DFT results

Task: estimate the r2SCAN result for amorphous Al2Mg2O5 on GaN (remark: a learned potential made the glass).
Answer: density ρ of the insulating film 2.83 g/cc and ε_inf (insulator) 2.68